DFT results

Formula  Symmetry  System  Theory  Remark  Result
Cd2Zn2TeSe3  C2  electrons  r2SCAN with spin–orbit coupling  -  absolute Seebeck coefficient S(T = 900 K) at doping level N = 1e+18 cm⁻³ -362 μV/K; absolute Seebeck coefficient S(T = 900 K) at doping level N = 1e+19 cm⁻³ -179 μV/K; absolute Seebeck coefficient S(T = 900 K) at doping level N = 1e+20 cm⁻³ -63 μV/K
P2S7  P21/c  n-type carriers  HSE06 with spin–orbit coupling  -  absolute Seebeck coefficient S(T = 900 K) at doping level N = 1e+18 cm⁻³ -713 μV/K; absolute Seebeck coefficient S(T = 900 K) at doping level N = 1e+19 cm⁻³ -515 μV/K; absolute Seebeck coefficient S(T = 900 K) at doping level N = 1e+20 cm⁻³ -317 μV/K; absolute Seebeck coefficient S(T = 900 K) at doping level N = 1e+21 cm⁻³ -122 μV/K
Dy3InC  Pm-3m  electrons  DFT-HSE06  -  absolute Seebeck coefficient S(T = 900 K) at doping level N = 1e+18 cm⁻³ -17 μV/K; absolute Seebeck coefficient S(T = 900 K) at doping level N = 1e+19 cm⁻³ -19 μV/K; absolute Seebeck coefficient S(T = 900 K) at doping level N = 1e+20 cm⁻³ -38 μV/K; absolute Seebeck coefficient S(T = 900 K) at doping level N = 1e+21 cm⁻³ -76 μV/K
rutile SnO2  P42/mnm  holes  r2SCAN with spin–orbit coupling  -  absolute Seebeck coefficient S(T = 900 K) at doping level N = 1e+18 cm⁻³ 707 μV/K; absolute Seebeck coefficient S(T = 900 K) at doping level N = 1e+19 cm⁻³ 509 μV/K; absolute Seebeck coefficient S(T = 900 K) at doping level N = 1e+20 cm⁻³ 315 μV/K; absolute Seebeck coefficient S(T = 900 K) at doping level N = 1e+21 cm⁻³ 147 μV/K
Bi3SbTe6  P21/m  p-type conduction  r2SCAN with spin–orbit coupling  The undoped crystal's own electrons and holes change the coefficient by 10 μV/K or more up to 10¹⁹ per cm³ at 600 K and up to 10²⁰ at 900 K, and the second set's often at heavier doping and lower temperature too. Those values, of which some even have their sign reversed, hang on the gap, and on giving electrons and holes the same relaxation time. r2SCAN usually makes a gap too narrow. HSE06 gives these bands a gap of 0.48 eV  absolute Seebeck coefficient S(T = 900 K) at doping level N = 1e+20 cm⁻³ 204 μV/K; absolute Seebeck coefficient S(T = 900 K) at doping level N = 1e+21 cm⁻³ 121 μV/K
Cu2Nb8O21  C2/m  n-type carriers  r2SCAN with spin–orbit coupling  The undoped crystal's own electrons and holes change the coefficient by 10 μV/K or more up to 10¹⁹ per cm³ at 900 K, and the second set's often at heavier doping and lower temperature too. Those values hang on the gap, and on giving electrons and holes the same relaxation time. r2SCAN usually makes a gap too narrow. HSE06 gives these bands a gap of 2.09 eV  absolute Seebeck coefficient S(T = 900 K) at doping level N = 1e+18 cm⁻³ -408 μV/K; absolute Seebeck coefficient S(T = 900 K) at doping level N = 1e+19 cm⁻³ -520 μV/K; absolute Seebeck coefficient S(T = 900 K) at doping level N = 1e+20 cm⁻³ -359 μV/K; absolute Seebeck coefficient S(T = 900 K) at doping level N = 1e+21 cm⁻³ -163 μV/K
Cu2InGaS4  I-4  n-type carriers  r2SCAN with spin–orbit coupling  The undoped crystal's own electrons and holes change the coefficient by 10 μV/K or more up to 10¹⁸ per cm³ at 900 K, and the second set's often at heavier doping and lower temperature too. Those values hang on the gap, and on giving electrons and holes the same relaxation time. r2SCAN usually makes a gap too narrow. HSE06 gives these bands a gap of 1.67 eV  absolute Seebeck coefficient S(T = 900 K) at doping level N = 1e+18 cm⁻³ -363 μV/K; absolute Seebeck coefficient S(T = 900 K) at doping level N = 1e+19 cm⁻³ -214 μV/K; absolute Seebeck coefficient S(T = 900 K) at doping level N = 1e+20 cm⁻³ -82 μV/K
Mg2ZnTeO6  R3  holes  r2SCAN with spin–orbit coupling  -  absolute Seebeck coefficient S(T = 900 K) at doping level N = 1e+18 cm⁻³ 860 μV/K; absolute Seebeck coefficient S(T = 900 K) at doping level N = 1e+19 cm⁻³ 661 μV/K; absolute Seebeck coefficient S(T = 900 K) at doping level N = 1e+20 cm⁻³ 463 μV/K; absolute Seebeck coefficient S(T = 900 K) at doping level N = 1e+21 cm⁻³ 265 μV/K
CaYBiSe4  P2/m  p-type conduction  HSE06 with spin–orbit coupling  -  absolute Seebeck coefficient S(T = 900 K) at doping level N = 1e+18 cm⁻³ 719 μV/K; absolute Seebeck coefficient S(T = 900 K) at doping level N = 1e+19 cm⁻³ 521 μV/K; absolute Seebeck coefficient S(T = 900 K) at doping level N = 1e+20 cm⁻³ 328 μV/K; absolute Seebeck coefficient S(T = 900 K) at doping level N = 1e+21 cm⁻³ 146 μV/K
CsAs4F13  I-4  p-type conduction  HSE06 with spin–orbit coupling  The holes are so heavy that they may hop rather than move in bands, which the calculation assumes  absolute Seebeck coefficient S(T = 900 K) at doping level N = 1e+18 cm⁻³ 798 μV/K; absolute Seebeck coefficient S(T = 900 K) at doping level N = 1e+19 cm⁻³ 600 μV/K; absolute Seebeck coefficient S(T = 900 K) at doping level N = 1e+20 cm⁻³ 402 μV/K; absolute Seebeck coefficient S(T = 900 K) at doping level N = 1e+21 cm⁻³ 204 μV/K
Al2GeTe  I-42d  electrons  HSE06 with spin–orbit coupling  -  absolute Seebeck coefficient S(T = 900 K) at doping level N = 1e+18 cm⁻³ -635 μV/K; absolute Seebeck coefficient S(T = 900 K) at doping level N = 1e+19 cm⁻³ -438 μV/K; absolute Seebeck coefficient S(T = 900 K) at doping level N = 1e+20 cm⁻³ -247 μV/K; absolute Seebeck coefficient S(T = 900 K) at doping level N = 1e+21 cm⁻³ -105 μV/K
Hg2CdTeSe2  Cmc21  holes  HSE06 with spin–orbit coupling  -  absolute Seebeck coefficient S(T = 900 K) at doping level N = 1e+18 cm⁻³ -136 μV/K; absolute Seebeck coefficient S(T = 900 K) at doping level N = 1e+19 cm⁻³ 206 μV/K; absolute Seebeck coefficient S(T = 900 K) at doping level N = 1e+20 cm⁻³ 238 μV/K; absolute Seebeck coefficient S(T = 900 K) at doping level N = 1e+21 cm⁻³ 91 μV/K
BiCuPtS3  P212121  p-type conduction  r2SCAN with spin–orbit coupling  The undoped crystal's own electrons and holes change the coefficient by 10 μV/K or more up to 10¹⁹ per cm³ at 600 K and up to 10²⁰ at 900 K, and the second set's often at heavier doping and lower temperature too. Those values, of which some even have their sign reversed, hang on the gap, and on giving electrons and holes the same relaxation time. r2SCAN usually makes a gap too narrow  absolute Seebeck coefficient S(T = 900 K) at doping level N = 1e+18 cm⁻³ -47 μV/K; absolute Seebeck coefficient S(T = 900 K) at doping level N = 1e+19 cm⁻³ 36 μV/K; absolute Seebeck coefficient S(T = 900 K) at doping level N = 1e+20 cm⁻³ 304 μV/K; absolute Seebeck coefficient S(T = 900 K) at doping level N = 1e+21 cm⁻³ 164 μV/K
SrCaO2  R-3m  electrons  HSE06 with spin–orbit coupling  -  absolute Seebeck coefficient S(T = 900 K) at doping level N = 1e+18 cm⁻³ -662 μV/K; absolute Seebeck coefficient S(T = 900 K) at doping level N = 1e+19 cm⁻³ -465 μV/K; absolute Seebeck coefficient S(T = 900 K) at doping level N = 1e+20 cm⁻³ -270 μV/K; absolute Seebeck coefficient S(T = 900 K) at doping level N = 1e+21 cm⁻³ -103 μV/K
defect chalcopyrite CdAl2Se4  -  n-type carriers  HSE06 with spin–orbit coupling  -  absolute Seebeck coefficient S(T = 900 K) at doping level N = 1e+18 cm⁻³ -444 μV/K; absolute Seebeck coefficient S(T = 900 K) at doping level N = 1e+19 cm⁻³ -252 μV/K; absolute Seebeck coefficient S(T = 900 K) at doping level N = 1e+20 cm⁻³ -98 μV/K
Cu2ZnSnTe2Se2  C2  n-type carriers  HSE06 with spin–orbit coupling  -  absolute Seebeck coefficient S(T = 900 K) at doping level N = 1e+18 cm⁻³ -258 μV/K; absolute Seebeck coefficient S(T = 900 K) at doping level N = 1e+19 cm⁻³ -312 μV/K; absolute Seebeck coefficient S(T = 900 K) at doping level N = 1e+20 cm⁻³ -160 μV/K
Ca2As  I4/mmm  p-type conduction  HSE06 with spin–orbit coupling  -  absolute Seebeck coefficient S(T = 900 K) at doping level N = 1e+18 cm⁻³ -139 μV/K; absolute Seebeck coefficient S(T = 900 K) at doping level N = 1e+19 cm⁻³ -110 μV/K; absolute Seebeck coefficient S(T = 900 K) at doping level N = 1e+20 cm⁻³ 164 μV/K; absolute Seebeck coefficient S(T = 900 K) at doping level N = 1e+21 cm⁻³ 153 μV/K
thortveitite (Sc2Si2O7)  C2/m  p-type conduction  HSE06 with spin–orbit coupling  -  absolute Seebeck coefficient S(T = 900 K) at doping level N = 1e+18 cm⁻³ 855 μV/K; absolute Seebeck coefficient S(T = 900 K) at doping level N = 1e+19 cm⁻³ 656 μV/K; absolute Seebeck coefficient S(T = 900 K) at doping level N = 1e+20 cm⁻³ 458 μV/K; absolute Seebeck coefficient S(T = 900 K) at doping level N = 1e+21 cm⁻³ 263 μV/K
LiC5H3O2N4·2H2O  P1  n-type carriers  r2SCAN with spin–orbit coupling  -  absolute Seebeck coefficient S(T = 900 K) at doping level N = 1e+18 cm⁻³ -741 μV/K; absolute Seebeck coefficient S(T = 900 K) at doping level N = 1e+19 cm⁻³ -543 μV/K; absolute Seebeck coefficient S(T = 900 K) at doping level N = 1e+20 cm⁻³ -345 μV/K; absolute Seebeck coefficient S(T = 900 K) at doping level N = 1e+21 cm⁻³ -149 μV/K
AgGaSnTe4  I-4  n-type carriers  r2SCAN with spin–orbit coupling  The undoped crystal's own electrons and holes change the coefficient by 10 μV/K or more up to 10¹⁹ per cm³ at 900 K, and the second set's often at heavier doping and lower temperature too. Those values hang on the gap, and on giving electrons and holes the same relaxation time. r2SCAN usually makes a gap too narrow. HSE06 gives these bands a gap of 0.96 eV  absolute Seebeck coefficient S(T = 900 K) at doping level N = 1e+18 cm⁻³ -198 μV/K; absolute Seebeck coefficient S(T = 900 K) at doping level N = 1e+19 cm⁻³ -372 μV/K; absolute Seebeck coefficient S(T = 900 K) at doping level N = 1e+20 cm⁻³ -216 μV/K; absolute Seebeck coefficient S(T = 900 K) at doping level N = 1e+21 cm⁻³ -101 μV/K
GeTa2O6  Cc  p-type conduction  r2SCAN with spin–orbit coupling  -  absolute Seebeck coefficient S(T = 900 K) at doping level N = 1e+18 cm⁻³ 757 μV/K; absolute Seebeck coefficient S(T = 900 K) at doping level N = 1e+19 cm⁻³ 558 μV/K; absolute Seebeck coefficient S(T = 900 K) at doping level N = 1e+20 cm⁻³ 360 μV/K; absolute Seebeck coefficient S(T = 900 K) at doping level N = 1e+21 cm⁻³ 165 μV/K
BeGeP2  I-42d  p-type conduction  HSE06 with spin–orbit coupling  -  absolute Seebeck coefficient S(T = 900 K) at doping level N = 1e+18 cm⁻³ 666 μV/K; absolute Seebeck coefficient S(T = 900 K) at doping level N = 1e+19 cm⁻³ 468 μV/K; absolute Seebeck coefficient S(T = 900 K) at doping level N = 1e+20 cm⁻³ 275 μV/K; absolute Seebeck coefficient S(T = 900 K) at doping level N = 1e+21 cm⁻³ 107 μV/K
Zr3SiO8  I-42m  n-type carriers  r2SCAN with spin–orbit coupling  -  absolute Seebeck coefficient S(T = 900 K) at doping level N = 1e+18 cm⁻³ -848 μV/K; absolute Seebeck coefficient S(T = 900 K) at doping level N = 1e+19 cm⁻³ -650 μV/K; absolute Seebeck coefficient S(T = 900 K) at doping level N = 1e+20 cm⁻³ -452 μV/K; absolute Seebeck coefficient S(T = 900 K) at doping level N = 1e+21 cm⁻³ -257 μV/K
CaHPO4  P1  electrons  r2SCAN with spin–orbit coupling  -  absolute Seebeck coefficient S(T = 900 K) at doping level N = 1e+18 cm⁻³ -557 μV/K; absolute Seebeck coefficient S(T = 900 K) at doping level N = 1e+19 cm⁻³ -360 μV/K; absolute Seebeck coefficient S(T = 900 K) at doping level N = 1e+20 cm⁻³ -174 μV/K